Simulation summary

| Formula | Space group | Method | Result |
|---|---|---|---|
| trigonal InPt3Sc2 | #164 | r2SCAN | Drude plasma frequency 4.70 eV; Fermi velocity v_F (rms) 5.65 ×10⁵ m/s; interconnect figure of merit ρλ 13.2 ×10⁻¹⁶ Ω m²; minimum plasma energy ħω_p 4.66 eV; Drude plasma energy (maximum over directions) 4.72 eV; ρλ product along the best axis 13.0 ×10⁻¹⁶ Ω m² |
| Sr4Pt2Bi5 | P2/m | r2SCAN+rVV10 | Drude plasma frequency 3.03 eV; Fermi velocity v_F (rms) 5.31 ×10⁵ m/s; interconnect figure of merit ρλ 30.9 ×10⁻¹⁶ Ω m²; minimum plasma energy ħω_p 2.52 eV; Drude plasma energy (maximum over directions) 3.79 eV; ρλ product along the best axis 21.4 ×10⁻¹⁶ Ω m² |
| rhombohedral Fe9Mo2Ta | #166 | r2SCAN | Drude plasma frequency 2.71 eV; Fermi velocity v_F (rms) 2.12 ×10⁵ m/s; interconnect figure of merit ρλ 15.8 ×10⁻¹⁶ Ω m²; spin polarization of the current 20 % |
| tetragonal Ag4Ca2InZn3 | #115 | r2SCAN | Drude plasma frequency 5.52 eV; Fermi velocity v_F (rms) 7.84 ×10⁵ m/s; interconnect figure of merit ρλ 13.6 ×10⁻¹⁶ Ω m²; minimum plasma energy ħω_p 3.57 eV; Drude plasma energy (maximum over directions) 6.27 eV; ρλ product along the best axis 10.6 ×10⁻¹⁶ Ω m² |
| tetragonal Ga4IrRh3 | #123 | r2SCAN | Drude plasma frequency 5.05 eV; Fermi velocity v_F (rms) 5.86 ×10⁵ m/s; interconnect figure of merit ρλ 14.4 ×10⁻¹⁶ Ω m² |
| tetragonal CLa2NiPd | #123 | r2SCAN | Drude plasma frequency 3.71 eV; Fermi velocity v_F (rms) 4.98 ×10⁵ m/s; interconnect figure of merit ρλ 18.5 ×10⁻¹⁶ Ω m²; minimum plasma energy ħω_p 3.16 eV; Drude plasma energy (maximum over directions) 4.63 eV; ρλ product along the best axis 11.7 ×10⁻¹⁶ Ω m² |
| BiNi2Te3 | R-3m | r2SCAN+rVV10 | Drude plasma frequency 4.23 eV; Fermi velocity v_F (rms) 6.02 ×10⁵ m/s; interconnect figure of merit ρλ 18.2 ×10⁻¹⁶ Ω m²; minimum plasma energy ħω_p 3.06 eV; Drude plasma energy (maximum over directions) 4.71 eV; ρλ product along the best axis 15.0 ×10⁻¹⁶ Ω m² |
| trigonal Fe2Si3 | #164 | r2SCAN | Drude plasma frequency 4.83 eV; Fermi velocity v_F (rms) 4.11 ×10⁵ m/s; interconnect figure of merit ρλ 9.45 ×10⁻¹⁶ Ω m²; minimum plasma energy ħω_p 4.26 eV; Drude plasma energy (maximum over directions) 5.09 eV; ρλ product along the best axis 8.75 ×10⁻¹⁶ Ω m² |
| hexagonal AlFe3Y2 | #194 | r2SCAN | Drude plasma frequency 2.05 eV; Fermi velocity v_F (rms) 2.05 ×10⁵ m/s; interconnect figure of merit ρλ 26.6 ×10⁻¹⁶ Ω m²; minimum plasma energy ħω_p 2.04 eV; Drude plasma energy (maximum over directions) 2.06 eV; ρλ product along the best axis 23.7 ×10⁻¹⁶ Ω m² |
| YMg11Zn | C2/m | r2SCAN | Drude plasma frequency 4.58 eV; Fermi velocity v_F (rms) 7.22 ×10⁵ m/s; interconnect figure of merit ρλ 18.1 ×10⁻¹⁶ Ω m²; minimum plasma energy ħω_p 4.04 eV; Drude plasma energy (maximum over directions) 5.43 eV; ρλ product along the best axis 13.4 ×10⁻¹⁶ Ω m² |
| K3Pu2ZrS6 | C2/m | r2SCAN+rVV10 | Drude plasma frequency 0.68 eV; Fermi velocity v_F (rms) 1.20 ×10⁵ m/s; interconnect figure of merit ρλ 152 ×10⁻¹⁶ Ω m²; minimum plasma energy ħω_p 0.40 eV; Drude plasma energy (maximum over directions) 0.80 eV; ρλ product along the best axis 107 ×10⁻¹⁶ Ω m² |
| tetragonal As2TiZr2 | #127 | r2SCAN | Drude plasma frequency 2.41 eV; Fermi velocity v_F (rms) 3.42 ×10⁵ m/s; interconnect figure of merit ρλ 31.3 ×10⁻¹⁶ Ω m²; minimum plasma energy ħω_p 2.31 eV; Drude plasma energy (maximum over directions) 2.45 eV; ρλ product along the best axis 30.9 ×10⁻¹⁶ Ω m² |
| V6W2Al | C2/m | r2SCAN | Drude plasma frequency 2.65 eV; Fermi velocity v_F (rms) 1.91 ×10⁵ m/s; interconnect figure of merit ρλ 14.6 ×10⁻¹⁶ Ω m²; minimum plasma energy ħω_p 2.46 eV; Drude plasma energy (maximum over directions) 2.81 eV; ρλ product along the best axis 13.4 ×10⁻¹⁶ Ω m² |
| rhombohedral C2Mo3 | #167 | r2SCAN | Drude plasma frequency 4.49 eV; Fermi velocity v_F (rms) 3.40 ×10⁵ m/s; interconnect figure of merit ρλ 8.82 ×10⁻¹⁶ Ω m²; minimum plasma energy ħω_p 4.49 eV; Drude plasma energy (maximum over directions) 4.50 eV; ρλ product along the best axis 8.44 ×10⁻¹⁶ Ω m² |
| cubic CmPd3 | #221 | r2SCAN | Drude plasma frequency 4.64 eV; Fermi velocity v_F (rms) 7.71 ×10⁵ m/s; interconnect figure of merit ρλ 18.1 ×10⁻¹⁶ Ω m² |
| orthorhombic GeHf3Ru4 | #47 | r2SCAN | Drude plasma frequency 1.72 eV; Fermi velocity v_F (rms) 4.96 ×10⁵ m/s; interconnect figure of merit ρλ 88.5 ×10⁻¹⁶ Ω m²; minimum plasma energy ħω_p 1.52 eV; Drude plasma energy (maximum over directions) 2.03 eV; ρλ product along the best axis 64.7 ×10⁻¹⁶ Ω m² |
| monoclinic Cu2Sc5 | #15 | r2SCAN | Drude plasma frequency 1.44 eV; Fermi velocity v_F (rms) 1.49 ×10⁵ m/s; interconnect figure of merit ρλ 38.2 ×10⁻¹⁶ Ω m²; minimum plasma energy ħω_p 1.00 eV; Drude plasma energy (maximum over directions) 1.90 eV; ρλ product along the best axis 22.8 ×10⁻¹⁶ Ω m² |
| rhombohedral AsBa2Pd6Si | #166 | r2SCAN | Drude plasma frequency 3.02 eV; Fermi velocity v_F (rms) 4.25 ×10⁵ m/s; interconnect figure of merit ρλ 25.0 ×10⁻¹⁶ Ω m²; minimum plasma energy ħω_p 2.48 eV; Drude plasma energy (maximum over directions) 3.26 eV; ρλ product along the best axis 22.5 ×10⁻¹⁶ Ω m² |
| orthorhombic Au3La2Sb | #69 | r2SCAN | Drude plasma frequency 2.44 eV; Fermi velocity v_F (rms) 4.02 ×10⁵ m/s; interconnect figure of merit ρλ 37.0 ×10⁻¹⁶ Ω m²; minimum plasma energy ħω_p 2.40 eV; Drude plasma energy (maximum over directions) 2.46 eV; ρλ product along the best axis 33.6 ×10⁻¹⁶ Ω m² |
| rhombohedral Au2In3Sn | #160 | r2SCAN | Drude plasma frequency 6.48 eV; Fermi velocity v_F (rms) 10.7 ×10⁵ m/s; interconnect figure of merit ρλ 13.1 ×10⁻¹⁶ Ω m²; minimum plasma energy ħω_p 6.43 eV; Drude plasma energy (maximum over directions) 6.58 eV; ρλ product along the best axis 12.8 ×10⁻¹⁶ Ω m² |
| La6ZnGa5 | Immm | r2SCAN | Drude plasma frequency 2.91 eV; Fermi velocity v_F (rms) 3.53 ×10⁵ m/s; interconnect figure of merit ρλ 24.0 ×10⁻¹⁶ Ω m²; minimum plasma energy ħω_p 2.86 eV; Drude plasma energy (maximum over directions) 2.95 eV; ρλ product along the best axis 23.1 ×10⁻¹⁶ Ω m² |
| La2FeRhSi2 | P-4m2 | r2SCAN | Drude plasma frequency 1.74 eV; Fermi velocity v_F (rms) 1.89 ×10⁵ m/s; interconnect figure of merit ρλ 34.3 ×10⁻¹⁶ Ω m²; minimum plasma energy ħω_p 1.69 eV; Drude plasma energy (maximum over directions) 1.84 eV; ρλ product along the best axis 33.3 ×10⁻¹⁶ Ω m² |
| orthorhombic BaCdP2Yb | #36 | r2SCAN+rVV10 | Drude plasma frequency 0.61 eV; Fermi velocity v_F (rms) 1.61 ×10⁵ m/s; interconnect figure of merit ρλ 331 ×10⁻¹⁶ Ω m²; minimum plasma energy ħω_p 0.35 eV; Drude plasma energy (maximum over directions) 0.92 eV; ρλ product along the best axis 161 ×10⁻¹⁶ Ω m² |
| tetragonal GeMg2Y | #123 | r2SCAN | Drude plasma frequency 5.17 eV; Fermi velocity v_F (rms) 8.38 ×10⁵ m/s; interconnect figure of merit ρλ 15.8 ×10⁻¹⁶ Ω m²; minimum plasma energy ħω_p 4.82 eV; Drude plasma energy (maximum over directions) 5.33 eV; ρλ product along the best axis 15.1 ×10⁻¹⁶ Ω m² |
| Sc2CoSi2 | C2/m | r2SCAN | Drude plasma frequency 2.31 eV; Fermi velocity v_F (rms) 2.44 ×10⁵ m/s; interconnect figure of merit ρλ 24.8 ×10⁻¹⁶ Ω m²; minimum plasma energy ħω_p 1.74 eV; Drude plasma energy (maximum over directions) 2.54 eV; ρλ product along the best axis 19.8 ×10⁻¹⁶ Ω m² |
| hexagonal HoInRh | #189 | r2SCAN | Drude plasma frequency 3.40 eV; Fermi velocity v_F (rms) 4.04 ×10⁵ m/s; interconnect figure of merit ρλ 18.5 ×10⁻¹⁶ Ω m²; minimum plasma energy ħω_p 2.91 eV; Drude plasma energy (maximum over directions) 4.22 eV; ρλ product along the best axis 12.2 ×10⁻¹⁶ Ω m² |
| Pr2Pd2In | P4/mbm | r2SCAN | Drude plasma frequency 3.54 eV; Fermi velocity v_F (rms) 4.39 ×10⁵ m/s; interconnect figure of merit ρλ 18.9 ×10⁻¹⁶ Ω m²; minimum plasma energy ħω_p 3.34 eV; Drude plasma energy (maximum over directions) 3.89 eV; ρλ product along the best axis 17.1 ×10⁻¹⁶ Ω m² |
| monoclinic CDy2Fe2Si2 | #12 | r2SCAN | Drude plasma frequency 1.53 eV; Fermi velocity v_F (rms) 2.09 ×10⁵ m/s; interconnect figure of merit ρλ 48.6 ×10⁻¹⁶ Ω m²; minimum plasma energy ħω_p 1.24 eV; Drude plasma energy (maximum over directions) 1.71 eV; ρλ product along the best axis 38.2 ×10⁻¹⁶ Ω m² |
| trigonal As2CaLaNi2 | #164 | r2SCAN | Drude plasma frequency 3.34 eV; Fermi velocity v_F (rms) 5.53 ×10⁵ m/s; interconnect figure of merit ρλ 25.0 ×10⁻¹⁶ Ω m²; minimum plasma energy ħω_p 0.55 eV; Drude plasma energy (maximum over directions) 4.07 eV; ρλ product along the best axis 16.8 ×10⁻¹⁶ Ω m² |
| tetragonal AuIn2Sc | #139 | r2SCAN | Drude plasma frequency 4.72 eV; Fermi velocity v_F (rms) 7.77 ×10⁵ m/s; interconnect figure of merit ρλ 17.8 ×10⁻¹⁶ Ω m²; minimum plasma energy ħω_p 3.47 eV; Drude plasma energy (maximum over directions) 5.24 eV; ρλ product along the best axis 14.7 ×10⁻¹⁶ Ω m² |
| hexagonal In3Sc5 | #193 | r2SCAN | Drude plasma frequency 1.71 eV; Fermi velocity v_F (rms) 1.48 ×10⁵ m/s; interconnect figure of merit ρλ 27.2 ×10⁻¹⁶ Ω m²; minimum plasma energy ħω_p 1.67 eV; Drude plasma energy (maximum over directions) 1.78 eV; ρλ product along the best axis 24.1 ×10⁻¹⁶ Ω m² |
| body-centered cubic As | - | r2SCAN | Drude plasma frequency 13.15 eV; Fermi velocity v_F (rms) 15.5 ×10⁵ m/s; interconnect figure of merit ρλ 4.45 ×10⁻¹⁶ Ω m² |